La9Zn in P4/mmm by DFT (r2SCAN) → spin polarization ratio at the Fermi energy (absolute value) 0.0 %